PET-OMAD-S (machine-learned potential) predicts that La3AuZn2 (space group P4/mmm) (remark: doubtful: it relaxed to a cell whose proportions differ from the given one's by over 8%) has a minimum optical phonon frequency ω_min at the Γ point (imaginary modes negative) of 49.05 cm-1. r2SCAN gives ordered CdS0.375Se0.625 (space group R3m) a minimum optical phonon frequency ω_min at the Γ point (imaginary modes negative) of 17.48 cm-1, an average κL at 300 K of 5.950 W m⁻¹ K⁻¹, a κph(300 K) perpendicular to the c axis of 6.136 W m⁻¹ K⁻¹, a c-axis lattice thermal conductivity at 300 K of 5.577 W m⁻¹ K⁻¹ and a direction-averaged lattice contribution to the thermal conductivity at 300 K with every element isotopically pure of 6.086 W m⁻¹ K⁻¹.